DFT results

1. Zr2CoNi [Fm-3m]: r2SCAN density 7.57 g/cm³, energy above competing phases 86 meV/atom, cohesive energy 5.47 eV/atom, states at Fermi level 0.78 per eV per atom
2. V (vanadium) [Pm-3n, cubic]: r2SCAN density 6.260 g/cm³, mean distance to the nearest neighbour 2.452 Å, lattice constant a 4.764 Å, mean distance from V to its 12 nearest neighbours 2.723 Å [measured: V (cubic, Im-3m): density 6 g/cm³]
3. B5N3AsP [Amm2, orthorhombic]: r2SCAN density 3.218 g/cm³, mean distance to the nearest neighbour 1.571 Å, lattice constant a 3.343 Å, lattice constant b 2.695 Å, lattice constant c 23.14 Å, mean distance from P to its 4 nearest neighbours 1.964 Å
4. CuPt-type InAlP2: r2SCAN density 3.67 g/cm³, energy above competing phases 29 meV/atom, cohesive energy 3.72 eV/atom